Computed values

At the GW (G₀W₀@r2SCAN) level, ordered CuIn0.5Ga0.5Se2 in I-4, No. 82 shows a Z(VBM) of 0.66 and a renormalisation factor Z at the conduction-band minimum of 0.73.